Simulation summary

ThNp3S4 [Cmmm, no. 65] by r²SCAN → calculated band gap 0.00 eV
Pb5MnS6 [C2/m, no. 12] by r²SCAN+rVV10 → energy above hull 35 meV/atom, cohesive energy 3.83 eV/atom, density 7.19 g/cm³, formation energy with spin-orbit coupling -0.611 eV/atom
Li2MgRhO4 [P2/m, no. 10] by r²SCAN → resistivity times mean free path along worst axis 137 ×10⁻¹⁶ Ω m², spin polarisation of current -100 %
CsLiYBr5 [C2/c, no. 15] by r²SCAN+rVV10 → energy above hull 52 meV/atom, cohesive energy 3.78 eV/atom, density 3.67 g/cm³
Ga2AlAsSb2 [P3m1, no. 156], +2.25% uniaxial strain parallel to [0001] by r²SCAN → density of states within about 0.2 eV of the Fermi level 0.019 states/eV per atom, energy relative to the unstrained cell 4.650 meV/atom, uniaxial stress, positive in tension 2.442 GPa
Ba2Nb6O15(TeO3)2 [C2/m, no. 12], n-type conduction by HSE06 with spin–orbit coupling → highest power factor over relaxation time (300 K) 23 ×10¹⁰ W/(m K² s), highest power factor over relaxation time (600 K) 44 ×10¹⁰ W/(m K² s), highest power factor over relaxation time (900 K) 58 ×10¹⁰ W/(m K² s)
spinel zinc gallium oxide(100) slab, terminated by half a plane of Zn over 2 O by r²SCAN → calculated gap at face 2.74 eV
Hf3ZrCN3 [P4/mmm, no. 123] by r²SCAN+D3(BJ)-ATM+SOC → density of states within about 0.2 eV of the Fermi level 0.272 states/eV per atom
Pnma NiGe(001) on Pm-3m TbZn(100) by r²SCAN+rVV10 → work of separation 3.16 J/m², shortest distance across 2.82 Å, contact potential 1.33 eV
Hg3ZnSTeSe2 [Amm2] by PET-OMAD-S (machine-learned potential) (remark: without LO-TO splitting) → highest zone-center phonon 232 cm-1
Tl2ZrW3O12 [C2, no. 5] by r²SCAN → mean Bader basin volume (Tl) 34.7 Å³, mean Bader basin volume (Zr) 10.0 Å³, mean Bader basin volume (W) 9.0 Å³, mean Bader basin volume (O) 15.0 Å³
KLi2PS4 [I-42m, no. 121] by r²SCAN shifted to the HSE06 gap → onset of direct absorption at 1 per μm 4.40 eV, calculated onset above band gap 0.87 eV, onset of direct absorption at 10 per μm 5.25 eV, direct absorption at 589 nm 0.00 per μm, efficiency of an ideal solar cell 0.5 μm thick by direct absorption 0.1 %
SrSnxGe1−xO3 (x = 0.5)–NaTaO3 heterointerface grown on SrTiO3(001) by a dielectric-dependent hybrid with spin–orbit coupling → hole barrier from the first layer into the second 0.047 eV, calculated first layer's gap 3.651 eV, calculated second layer's gap 4.452 eV
BaZn2(AsO4)2 [P21/c, no. 14], Cr_Zn center by HSE (remark: further charges may be stable) → transition level above valence band (+2/+1) 1.57 eV, transition level below conduction band (+2/+1) 3.62 eV, transition level above valence band (+1/0) 3.30 eV, transition level below conduction band (+1/0) 1.89 eV, transition level above valence band (0/-2) 4.89 eV, transition level below conduction band (0/-2) 0.31 eV
MgZnO2 [R3m, no. 160], (0001)-plane biaxial strain: +1% by WC (remark: doubtful) → hole mass (harmonic mean over directions) 0.686 m_e
Y2RhGa6 [P-3m1, no. 164] by r²SCAN → interband ε2 (3 eV) 17, interband ε2 (5 eV) 9.8
Mg3WN4 [Pmn21, no. 31], Al_Mg center, Wyckoff 4b, (x, y, z) = (0.25, 0.33, 0.5) by r²SCAN with HSE06 band edges (remark: further charges may be stable) → emission width at 300 K (hole capture at charge 0) 0.63 eV
Na2Y2UTe6 [C2/m, no. 12] by r²SCAN+rVV10 → energy above hull 45 meV/atom, cohesive energy 4.29 eV/atom, density 5.51 g/cm³, formation energy with spin-orbit coupling -1.382 eV/atom
RbH2I3 [P-1, no. 2] by r²SCAN+rVV10 → energy above hull 55 meV/atom, cohesive energy 2.19 eV/atom, density 3.60 g/cm³, formation energy with spin-orbit coupling -0.537 eV/atom
ZrNb2N [P4/nmm] by LAK → volume 16.0 Å³/atom
Y3Sc2Sb3 [P63/mcm] by r²SCAN+rVV10 → bulk modulus 74 GPa
PtNiCu2 [I-4m2, no. 119], neutral V_Pt center, 32-atom supercell, referenced to the pure elements by r²SCAN (remark: doubtful: the cells may be in different spin or electronic states, so their differences needn't come from the stated change) → formation energy 1.43 eV
Hf5CN4 [R-3m, no. 166] by r²SCAN → nearest neighbours (Hf–C) 2.26 Å, nearest neighbours (Hf–N) 2.26 Å
Ti4In3Al [P4/mmm], (100) surface, ending in In (out of In3Al) over 4 Ti by r²SCAN → work function 3.95 eV